Q: What does RPBE+D3 give for Mg3ZnO4 in Pm-3m?
A: The cell volume V is 78.02 Å³ and the number of atoms in the cell is 8.